Calculated properties

Within r2SCAN, Al8GaPd2 in C2/m, monoclinic is found to have an unscreened Drude plasma energy of 4.75 eV, a lowest principal unscreened plasma frequency of 4.20 eV, a lowest plasmon energy of 16.64 eV, a plasmonic quality factor −ε1/ε2 at 633 nm of 0.18, an opaque-surface solar absorptance α_sol of 30 % and a daylight transmittance of a 10 nm film of 9 %.
Within r2SCAN, NbNi2Sb in P63/mmc, hexagonal is found to have an unscreened Drude plasma energy of 1.94 eV, a lowest principal unscreened plasma frequency of 1.62 eV, a lowest plasmon energy of 15.67 eV, an opaque-surface solar absorptance α_sol of 47 %, a daylight transmittance of a 10 nm film of 17 % and a spectral width of the hyperbolic regime of 0.00 eV.
Within r2SCAN, ErSi in Cmcm is found to have an unscreened Drude plasma energy of 3.99 eV, a lowest principal unscreened plasma frequency of 2.22 eV, a lowest plasmon energy of 15.36 eV, an opaque-surface solar absorptance α_sol of 52 %, a daylight transmittance of a 10 nm film of 31 % and a spectral width of the hyperbolic regime of 0.43 eV.
AlGaNi2 in P4/mmm, tetragonal was studied in r2SCAN, where its unscreened Drude plasma energy equals 7.22 eV, its lowest principal unscreened plasma frequency equals 6.93 eV, its lowest plasmon energy equals 17.88 eV, its opaque-surface solar absorptance α_sol equals 38 %, its daylight transmittance of a 10 nm film equals 41 % and its spectral width of the hyperbolic regime equals 0.00 eV.
Ba2MgIr4Si4 in Cmcm was studied in r2SCAN, where its unscreened Drude plasma energy equals 2.22 eV, its lowest principal unscreened plasma frequency equals 1.01 eV, its lowest plasmon energy equals 14.33 eV, its opaque-surface solar absorptance α_sol equals 54 %, its daylight transmittance of a 10 nm film equals 33 % and its spectral width of the hyperbolic regime equals 0.00 eV.
La3Ir2Cu2Ge4 in Immm was studied in r2SCAN, where its unscreened Drude plasma energy equals 3.19 eV, its lowest principal unscreened plasma frequency equals 2.99 eV, its lowest plasmon energy equals 14.48 eV, its opaque-surface solar absorptance α_sol equals 51 %, its daylight transmittance of a 10 nm film equals 29 % and its spectral width of the hyperbolic regime equals 0.00 eV.
Within r2SCAN, GaPdHf in P-62c, hexagonal is found to have an unscreened Drude plasma energy of 1.83 eV, a lowest principal unscreened plasma frequency of 1.00 eV, a lowest plasmon energy of 14.99 eV, an opaque-surface solar absorptance α_sol of 46 %, a daylight transmittance of a 10 nm film of 18 % and a spectral width of the hyperbolic regime of 0.00 eV.
Au2Pd3Sb2 in C2/m, monoclinic was studied in r2SCAN, where its unscreened Drude plasma energy equals 5.43 eV, its lowest principal unscreened plasma frequency equals 3.60 eV, its lowest plasmon energy equals 12.52 eV, its plasmonic quality factor −ε1/ε2 at 633 nm equals 0.26, its opaque-surface solar absorptance α_sol equals 38 % and its daylight transmittance of a 10 nm film equals 26 %.
Within r2SCAN, ZnAg2Y3 in P4/mmm, tetragonal is found to have an unscreened Drude plasma energy of 4.04 eV, a lowest principal unscreened plasma frequency of 3.89 eV, a lowest plasmon energy of 11.72 eV, a plasmonic quality factor −ε1/ε2 at 633 nm of 0.38, an opaque-surface solar absorptance α_sol of 42 % and a daylight transmittance of a 10 nm film of 42 %.
Within r2SCAN, PdTbGe2 in Immm, orthorhombic is found to have an unscreened Drude plasma energy of 3.76 eV, a lowest principal unscreened plasma frequency of 2.69 eV, a lowest plasmon energy of 15.67 eV, an opaque-surface solar absorptance α_sol of 45 %, a daylight transmittance of a 10 nm film of 25 % and a spectral width of the hyperbolic regime of 0.00 eV.
Within r2SCAN, AlPtO2 in R-3m, rhombohedral is found to have an unscreened Drude plasma energy of 4.85 eV, a lowest principal unscreened plasma frequency of 0.49 eV, a lowest plasmon energy of 5.35 eV, a plasmonic quality factor −ε1/ε2 at 633 nm of 0.06, an opaque-surface solar absorptance α_sol of 53 % and a daylight transmittance of a 10 nm film of 66 %.
Sn3CuSr in I4mm, tetragonal was studied in r2SCAN, where its unscreened Drude plasma energy equals 5.11 eV, its lowest principal unscreened plasma frequency equals 2.28 eV, its lowest plasmon energy equals 12.37 eV, its opaque-surface solar absorptance α_sol equals 37 %, its daylight transmittance of a 10 nm film equals 18 % and its spectral width of the hyperbolic regime equals 0.00 eV.
Within r2SCAN, Sc3Pt7Si4 in C2/m is found to have an unscreened Drude plasma energy of 2.91 eV, a lowest principal unscreened plasma frequency of 2.24 eV, a lowest plasmon energy of 19.82 eV, an opaque-surface solar absorptance α_sol of 47 %, a daylight transmittance of a 10 nm film of 24 % and a spectral width of the hyperbolic regime of 0.00 eV.
AuIrBa2N in P4/mmm, tetragonal was studied in r2SCAN+rVV10, where its unscreened Drude plasma energy equals 4.54 eV, its lowest principal unscreened plasma frequency equals 3.59 eV, its lowest plasmon energy equals 10.92 eV, its onset of interband transitions equals 0.65 eV and its opaque-surface solar absorptance α_sol equals 54 %.
AlPtCoTi in F-43m, cubic was studied in r2SCAN, where its unscreened Drude plasma energy equals 1.75 eV, its lowest plasmon energy equals 17.31 eV, its onset of interband transitions equals 0.73 eV, its opaque-surface solar absorptance α_sol equals 50 %, its daylight transmittance of a 10 nm film equals 17 % and its mean imaginary part of the interband dielectric function from 800 to 2500 nm equals 13.
MnCaB4 in Cmmm, orthorhombic was studied in r2SCAN, where its unscreened Drude plasma energy equals 1.57 eV, its lowest principal unscreened plasma frequency equals 1.42 eV, its lowest plasmon energy equals 19.03 eV, its opaque-surface solar absorptance α_sol equals 54 %, its daylight transmittance of a 10 nm film equals 22 % and its spectral width of the hyperbolic regime equals 0.00 eV.
Ga11PdLa in C2/m, monoclinic was studied in r2SCAN, where its unscreened Drude plasma energy equals 5.65 eV, its lowest principal unscreened plasma frequency equals 5.06 eV, its lowest plasmon energy equals 13.46 eV, its plasmonic quality factor −ε1/ε2 at 633 nm equals 0.84, its opaque-surface solar absorptance α_sol equals 22 % and its daylight transmittance of a 10 nm film equals 11 %.
Within r2SCAN, Sc4CuC2Sb in P-6m2 is found to have an unscreened Drude plasma energy of 4.03 eV, a lowest principal unscreened plasma frequency of 1.07 eV, a lowest plasmon energy of 13.28 eV, an opaque-surface solar absorptance α_sol of 48 %, a daylight transmittance of a 10 nm film of 28 % and a spectral width of the hyperbolic regime of 0.00 eV.
In6CuNiBa2 in R-3m, rhombohedral was studied in r2SCAN, where its unscreened Drude plasma energy equals 2.99 eV, its lowest principal unscreened plasma frequency equals 2.82 eV, its lowest plasmon energy equals 10.50 eV, its plasmonic quality factor −ε1/ε2 at 633 nm equals 0.63, its opaque-surface solar absorptance α_sol equals 34 % and its daylight transmittance of a 10 nm film equals 22 %.
PtNi3 in I4/mmm, tetragonal was studied in r2SCAN, where its unscreened Drude plasma energy equals 6.34 eV, its lowest principal unscreened plasma frequency equals 6.14 eV, its plasmonic quality factor −ε1/ε2 at 633 nm equals 0.57, its opaque-surface solar absorptance α_sol equals 27 %, its daylight transmittance of a 10 nm film equals 17 % and its spectral width of the hyperbolic regime equals 0.00 eV.
Ag5S2F2 in C2/m, monoclinic was studied in r2SCAN, where its unscreened Drude plasma energy equals 2.23 eV, its lowest principal unscreened plasma frequency equals 1.08 eV, its onset of interband transitions equals 0.70 eV, its opaque-surface solar absorptance α_sol equals 72 %, its daylight transmittance of a 10 nm film equals 80 % and its spectral width of the hyperbolic regime equals 0.45 eV.
Pd6Mg5Ca in P2/m, monoclinic was studied in r2SCAN, where its unscreened Drude plasma energy equals 5.98 eV, its lowest principal unscreened plasma frequency equals 5.23 eV, its plasmonic quality factor −ε1/ε2 at 633 nm equals 0.85, its opaque-surface solar absorptance α_sol equals 26 %, its daylight transmittance of a 10 nm film equals 38 % and its spectral width of the hyperbolic regime equals 0.00 eV.
Within r2SCAN, YPd5Si2 in Immm is found to have an unscreened Drude plasma energy of 3.82 eV, a lowest principal unscreened plasma frequency of 3.15 eV, a lowest plasmon energy of 14.60 eV, a plasmonic quality factor −ε1/ε2 at 633 nm of 0.33, an opaque-surface solar absorptance α_sol of 38 % and a daylight transmittance of a 10 nm film of 27 %.
Within r2SCAN, RhLa2CaSr in P4/mmm, tetragonal is found to have an unscreened Drude plasma energy of 2.61 eV, a lowest principal unscreened plasma frequency of 2.32 eV, a lowest plasmon energy of 9.76 eV, a plasmonic quality factor −ε1/ε2 at 633 nm of 0.16, an opaque-surface solar absorptance α_sol of 45 % and a daylight transmittance of a 10 nm film of 34 %.
Within r2SCAN, Ag6Ga5 in C2/m is found to have an unscreened Drude plasma energy of 6.42 eV, a lowest principal unscreened plasma frequency of 4.95 eV, a lowest plasmon energy of 11.06 eV, a plasmonic quality factor −ε1/ε2 at 633 nm of 1.4, an opaque-surface solar absorptance α_sol of 19 % and a daylight transmittance of a 10 nm film of 19 %.
Sr3MgPt3 in Cmcm was studied in r2SCAN, where its unscreened Drude plasma energy equals 3.23 eV, its lowest principal unscreened plasma frequency equals 2.84 eV, its plasmonic quality factor −ε1/ε2 at 633 nm equals 0.34, its opaque-surface solar absorptance α_sol equals 47 %, its daylight transmittance of a 10 nm film equals 48 % and its spectral width of the hyperbolic regime equals 0.00 eV.
Within r2SCAN, InRh5Mg4 in P4/mmm, tetragonal is found to have an unscreened Drude plasma energy of 6.03 eV, a lowest principal unscreened plasma frequency of 5.08 eV, a lowest plasmon energy of 15.31 eV, a plasmonic quality factor −ε1/ε2 at 633 nm of 0.40, an opaque-surface solar absorptance α_sol of 35 % and a daylight transmittance of a 10 nm film of 33 %.
Ga3IrLa4 in Pmm2, orthorhombic was studied in r2SCAN, where its unscreened Drude plasma energy equals 2.46 eV, its lowest principal unscreened plasma frequency equals 1.90 eV, its lowest plasmon energy equals 12.27 eV, its plasmonic quality factor −ε1/ε2 at 633 nm equals 0.05, its opaque-surface solar absorptance α_sol equals 43 % and its daylight transmittance of a 10 nm film equals 25 %.
Al2ZnMg8 in Immm, orthorhombic was studied in r2SCAN, where its unscreened Drude plasma energy equals 5.77 eV, its lowest principal unscreened plasma frequency equals 5.51 eV, its lowest plasmon energy equals 11.83 eV, its plasmonic quality factor −ε1/ε2 at 633 nm equals 1.1, its opaque-surface solar absorptance α_sol equals 21 % and its daylight transmittance of a 10 nm film equals 12 %.
ZrSc2As2 in P4/mbm, tetragonal was studied in r2SCAN, where its unscreened Drude plasma energy equals 2.44 eV, its lowest principal unscreened plasma frequency equals 2.20 eV, its lowest plasmon energy equals 17.79 eV, its opaque-surface solar absorptance α_sol equals 53 %, its daylight transmittance of a 10 nm film equals 30 % and its spectral width of the hyperbolic regime equals 0.00 eV.
Within r2SCAN, fcc elemental tin is found to have an unscreened Drude plasma energy of 11.29 eV, a lowest plasmon energy of 13.43 eV, an onset of interband transitions of 0.47 eV, a plasmonic quality factor −ε1/ε2 at 633 nm of 0.77, an opaque-surface solar absorptance α_sol of 13 % and a daylight transmittance of a 10 nm film of 9 %.
Pd4Ba3P4 in C2/m, monoclinic was studied in r2SCAN, where its unscreened Drude plasma energy equals 3.09 eV, its lowest principal unscreened plasma frequency equals 2.57 eV, its lowest plasmon energy equals 12.31 eV, its opaque-surface solar absorptance α_sol equals 56 %, its daylight transmittance of a 10 nm film equals 54 % and its spectral width of the hyperbolic regime equals 0.04 eV.